First-principles data

| Compound | Space group | Case | Functional | Longest Bi bond length in the first coordination shell [angstrom] | Average lateral strain [%] |
|---|---|---|---|---|---|
| Ba4BiAsO8 | Cmmm | -0.75% uniaxial strain along [100] | DFT-HSE06 | 2.306 | 0.238 |